{"compound": "tetragonal ScRhIn4Ga", "space_group": "#123", "method": "r2SCAN", "DOS at E_F [per eV per atom]": 0.33}
{"compound": "orthorhombic Ag2GeS3", "space_group": "#36", "method": "r2SCAN", "distance to the convex hull [meV/atom]": 5, "atomisation energy per atom [eV per atom]": 3.38, "D_calc [g/cc]": 4.76, "experimental value": "density = 4.828 g/cm³ (orthorhombic, calculated from lattice parameters, X-ray)"}
{"compound": "hexagonal Hf2Ti", "space_group": "#194", "method": "r2SCAN", "D_calc [g/cc]": 10.88, "ΔE vs. competing phases [meV/atom]": 19, "atomisation energy per atom [eV per atom]": 5.79, "density of states at the Fermi level [per eV per atom]": 0.69}
{"compound": "Pt5Ga3", "space_group": "Cmmm", "system": "(201) surface", "method": "r2SCAN", "remark": "perhaps lowered by a distortion", "surface energy γ [J m⁻²]": 1.37}
{"compound": "hexagonal ScWC2", "space_group": "#194", "method": "r2SCAN", "cell volume per atom [A^3/atom]": 11.1}
{"compound": "hexagonal WRu3", "space_group": "#194", "method": "linear response in r2SCAN", "e-ph coupling parameter λ from the r²SCAN meta-GGA": 0.87}
{"compound": "trigonal Pb5SnS5Te", "space_group": "#156", "system": "under biaxial strain of -0.5% in the (0001) plane", "method": "LDA", "electronic density of states near the Fermi level (within about 0.4 eV) [states/eV per atom]": 0.064}
{"compound": "rhombohedral GeSn9", "space_group": "#160", "system": "(0001)-plane biaxial strain: +3%, cell clamped out of plane", "method": "SevenNet-l3i5 (machine-learned potential)", "wavenumber of the lowest-lying optical phonon at the Brillouin zone centre (negative if imaginary) [cm-1]": 18.90}